Compound, Space group, Theory, Result
Ta2V3Ir, P63/mmc, r2SCAN, interband contribution to ε2 at 0.5 eV 73; interband contribution to ε2 at 0.75 eV 49; interband contribution to ε2 at 1 eV 45; interband contribution to ε2 at 1.25 eV 35; interband contribution to ε2 at 1.5 eV 35; interband contribution to ε2 at 2 eV 35
Sc2PdGe, P21/m, r2SCAN, interband contribution to ε2 at 3 eV 9.6; interband contribution to ε2 at 5 eV 9.1
In4Pd4Sc3, Immm, r2SCAN, interband contribution to ε2 at 3 eV 12; interband contribution to ε2 at 5 eV 7.2
Nb2Se3, P21/m, r2SCAN, interband contribution to ε2 at 0.5 eV 32; interband contribution to ε2 at 0.75 eV 19; interband contribution to ε2 at 1 eV 16; interband contribution to ε2 at 1.25 eV 10; interband contribution to ε2 at 1.5 eV 6.8; interband contribution to ε2 at 2 eV 11
Nb3SrSe6, P63/mcm, r2SCAN+rVV10, interband contribution to ε2 at 3 eV 8.8; interband contribution to ε2 at 5 eV 10
Pa2LuO6, Immm, r2SCAN, interband contribution to ε2 at 3 eV 0.15; interband contribution to ε2 at 5 eV 5.4
La3PtSe2, Immm, r2SCAN+rVV10, interband contribution to ε2 at 0.5 eV 24; interband contribution to ε2 at 0.75 eV 13; interband contribution to ε2 at 1 eV 10; interband contribution to ε2 at 1.25 eV 7.2; interband contribution to ε2 at 1.5 eV 7.9; interband contribution to ε2 at 2 eV 4.6
CrB-type VB, Cmcm, r2SCAN, interband contribution to ε2 at 0.5 eV 54; interband contribution to ε2 at 0.75 eV 45; interband contribution to ε2 at 1 eV 41; interband contribution to ε2 at 1.25 eV 37; interband contribution to ε2 at 1.5 eV 29; interband contribution to ε2 at 2 eV 20
Cu4Dy3Ge4, Immm, r2SCAN, interband contribution to ε2 at 3 eV 17; interband contribution to ε2 at 5 eV 9.6
Al8Ni, I4/mmm, r2SCAN, interband contribution to ε2 at 3 eV 18; interband contribution to ε2 at 5 eV 3.8
Mo4W2V5, C2/m, r2SCAN, interband contribution to ε2 at 3 eV 21; interband contribution to ε2 at 5 eV 15
half-Heusler BiPtGd, -, r2SCAN+rVV10, interband contribution to ε2 at 3 eV 12; interband contribution to ε2 at 5 eV 12
ZnCu4, I4/m, r2SCAN, interband contribution to ε2 at 0.5 eV 3.9; interband contribution to ε2 at 0.75 eV 1.1; interband contribution to ε2 at 1 eV 0.53; interband contribution to ε2 at 1.25 eV 0.32; interband contribution to ε2 at 1.5 eV 0.23; interband contribution to ε2 at 2 eV 1.6
NiNbB2, Pnma, r2SCAN, interband contribution to ε2 at 0.5 eV 54; interband contribution to ε2 at 0.75 eV 32; interband contribution to ε2 at 1 eV 24; interband contribution to ε2 at 1.25 eV 26; interband contribution to ε2 at 1.5 eV 26; interband contribution to ε2 at 2 eV 19
Bi3Sb2Te2, C2/m, r2SCAN+rVV10, interband contribution to ε2 at 0.5 eV 20; interband contribution to ε2 at 0.75 eV 13; interband contribution to ε2 at 1 eV 12; interband contribution to ε2 at 1.25 eV 19; interband contribution to ε2 at 1.5 eV 33; interband contribution to ε2 at 2 eV 35
CuPtLa2, P21/m, r2SCAN, interband contribution to ε2 at 0.5 eV 59; interband contribution to ε2 at 0.75 eV 35; interband contribution to ε2 at 1 eV 29; interband contribution to ε2 at 1.25 eV 23; interband contribution to ε2 at 1.5 eV 17; interband contribution to ε2 at 2 eV 11
Al3RhMg, Pnma, r2SCAN, interband contribution to ε2 at 3 eV 12; interband contribution to ε2 at 5 eV 6.1
CaCoNiB2, I-4m2, r2SCAN, interband contribution to ε2 at 0.5 eV 31; interband contribution to ε2 at 0.75 eV 20; interband contribution to ε2 at 1 eV 15; interband contribution to ε2 at 1.25 eV 16; interband contribution to ε2 at 1.5 eV 22; interband contribution to ε2 at 2 eV 14
Nb7P4, C2/m, r2SCAN, interband contribution to ε2 at 0.5 eV 113; interband contribution to ε2 at 0.75 eV 69; interband contribution to ε2 at 1 eV 48; interband contribution to ε2 at 1.25 eV 35; interband contribution to ε2 at 1.5 eV 29; interband contribution to ε2 at 2 eV 23
Al2AuBa, R-3m, r2SCAN, interband contribution to ε2 at 3 eV 9.5; interband contribution to ε2 at 5 eV 6.1
Mo3W4, C2/m, r2SCAN, interband contribution to ε2 at 0.5 eV 29; interband contribution to ε2 at 0.75 eV 28; interband contribution to ε2 at 1 eV 22; interband contribution to ε2 at 1.25 eV 18; interband contribution to ε2 at 1.5 eV 20; interband contribution to ε2 at 2 eV 29
La2YSi2, P4/mbm, r2SCAN, interband contribution to ε2 at 0.5 eV 27; interband contribution to ε2 at 0.75 eV 24; interband contribution to ε2 at 1 eV 22; interband contribution to ε2 at 1.25 eV 34; interband contribution to ε2 at 1.5 eV 22; interband contribution to ε2 at 2 eV 17
PtIrHfMg, F-43m, r2SCAN, interband contribution to ε2 at 0.5 eV 106; interband contribution to ε2 at 0.75 eV 60; interband contribution to ε2 at 1 eV 24; interband contribution to ε2 at 1.25 eV 13; interband contribution to ε2 at 1.5 eV 11; interband contribution to ε2 at 2 eV 6.7
In2IrRhMg4, P-6m2, r2SCAN, interband contribution to ε2 at 0.5 eV 68; interband contribution to ε2 at 0.75 eV 36; interband contribution to ε2 at 1 eV 19; interband contribution to ε2 at 1.25 eV 16; interband contribution to ε2 at 1.5 eV 11; interband contribution to ε2 at 2 eV 15